Task: estimate the r2SCAN meta-GGA result for AgRuF6 [R-3].
Answer: lattice vibrational entropy at 50 K 43.2 J/(mol K), lattice vibrational entropy at 100 K 94.4 J/(mol K), lattice vibrational entropy at 200 K 176.8 J/(mol K), lattice vibrational entropy at 298 K 238.4 J/(mol K), lattice vibrational entropy at 600 K 364.0 J/(mol K) and lattice vibrational entropy at 1000 K 462.4 J/(mol K)

Task: estimate the r2SCAN+rVV10 result for orthorhombic AgSbS [Pnma, No. 62].
Answer: lattice vibrational entropy at 50 K 30.0 J/(mol K), lattice vibrational entropy at 100 K 59.7 J/(mol K), lattice vibrational entropy at 200 K 101.4 J/(mol K), lattice vibrational entropy at 298 K 129.0 J/(mol K), lattice vibrational entropy at 600 K 179.7 J/(mol K) and lattice vibrational entropy at 1000 K 217.8 J/(mol K)